Zr3In (Pmmm) | WC | cell volume (Z = 1): 87.90 Å³
BeFeSi (Fdd2) | r2SCAN | cell volume (24 atoms): 229.7 Å³ | volume per atom: 9.570 Å³
4H-SrMnO3 (P63/mmc) | r2SCAN+U | cell volume (20 atoms): 233.4 Å³
TiTaIr6B (P4/nmm) | r2SCAN | cell volume (18 atoms): 250.4 Å³ | volume per atom: 13.91 Å³
SnZnAs2 (P-4m2) | r2SCAN+rVV10 | cell volume (Z = 1): 99.76 Å³ | volume per atom: 24.94 Å³
GaAu4MgSc2 (R-3m) | r2SCAN | cell volume (hexagonal axes, Z = 3): 433.0 Å³
CaMo2S3 (P-1) | r2SCAN | cell volume (Z = 3): 380.7 Å³
Ca4LaYSe6 (C2/m) | N12 | cell volume: 602.5 Å³ | number of formula units Z: 2